Computed values

AcIPt, bromine substitutional on iodine (BrI) in a sheet, with 25% bromine by revTPSS -> theoretical maximum gap around the Fermi energy 0.555 eV, theoretical HOMO-LUMO gap 0.555 eV
Ga4Se3S (P-6m2), Cd substituting for Ga (site 2 of 4), 3.12% Cd by B3LYP (remark: doubtful: the k-mesh, or the interpolation on it, may be too coarse) -> theoretical maximum gap around the Fermi energy 1.552 eV, theoretical HOMO-LUMO gap 0.326 eV, net spin magnetisation per cell 1 μB, largest on-site spin moment 0.097 μB
Cd5HgSe6 (Cm), Cu substituting for Cd (site 4 of 5), 1 in 15 by WC -> theoretical maximum gap around the Fermi energy 0.240 eV, theoretical HOMO-LUMO gap 0.000 eV
AsBeGeP (I212121, orthorhombic), neutral germanium on the phosphorus site (GeP), supercell of 64 atoms by HSE06 hybrid DFT -> theoretical maximum gap around the Fermi energy 1.130 eV, theoretical HOMO-LUMO gap 0.000 eV